First-principles data

Crystal, Symmetry, Method, Result
Na2MgSnS4, I-4, DFT-HSE06, calculated direct gap E_g^dir 3.44 eV
LiMg2P2, I4/mmm, r2SCAN+rVV10, frequency of the lowest Γ-point optical mode (negative values denote imaginary frequencies) -145.3 cm⁻¹
Ba2Sc2Pb2O, I4/mmm, DFT (LDA), calculated density 7.20 g/cc; Fermi-level density of states 0.07 per eV per atom
LaSnF7, Pmmn, r2SCAN+rVV10, formation enthalpy -3.5 eV per atom